According to r2SCAN+D4, VOIBr6 [P-1, No. 2] has a density ρ of 4.01 g/cm^3 and a formation energy ΔE_cp relative to the most competing phases of 49 meV per atom. According to r2SCAN+rVV10, NaTlBi2 [I4/mmm] has a formation energy from the elements of -0.18 eV atom⁻¹. According to DFT (r2SCAN), MgInZr4N3 [P3m1, No. 156] has a density ρ of 6.38 g/cm^3, a formation energy ΔE_cp relative to the most competing phases of 72 meV per atom, an atomisation energy per atom of 5.92 eV atom⁻¹ and a density of states at the Fermi energy of 0.55 per eV per atom. At the DFT (r2SCAN) level, MnPdAs [P-62m, No. 189] shows a density ρ of 8.11 g/cm^3 and an atomisation energy per atom of 3.83 eV atom⁻¹. According to r2SCAN+rVV10, AgIn2Te4 [I-4, No. 82] has a formation energy from the elements of -0.28 eV atom⁻¹. At the DD-r2SCANH with spin-orbit coupling level, RaBiO2Br [I4_1/amd, No. 141] shows a computed energy band gap of 4.77 eV. At the DFT-PBEsol level, BAlN2(11-20) surface [P3m1, No. 156] (8.6 Å film) shows a surface IP of 5.16 eV. At the PET-OMat-S (machine-learned potential) level, LiGa2Sn [Fm-3m, No. 225] (on the lattice of LiAg2Sn) shows a lowest zone-center optical phonon frequency (negative if imaginary) of 101.2 1/cm. At the r2SCAN+U level, FeTaO4 [Cmmm] shows a highest magnetic moment on any atom of 4.03 μ_B, a μ_0M of 0.00 T and an E(lowest non-FM order) − E(FM) of -18.9 meV per magnetic atom. When FeTaO4 (P42/mnm) is measured, the ordered moment is 2.96 μB (for Fe, 77 K). According to HSE06@PBE, PdZnF6 [R-3, No. 148] has a computed energy band gap of 3.81 eV. According to DFT (r2SCAN), InF3 [R-3c, No. 167] (remark: without LO-TO splitting) has a top zone-centre optical mode of 596 1/cm. According to PBEsol, quasi-harmonic to first order, PaScOs2 [Fm-3m, No. 225] has a linear thermal expansivity α averaged from 300 K to 1000 K using the PBEsol functional of 7.2 10⁻⁶/K, a mean linear thermal expansivity at 300 K calculated with the PBEsol functional of 7.0 10⁻⁶/K and a Grüneisen γ (PBEsol, 300 K) of 1.72.